compound  space group  functional  total magnetic moment [μB/formula unit]
MnInOsO₆  P4̄2₁m  DFT (r2SCAN)  0.00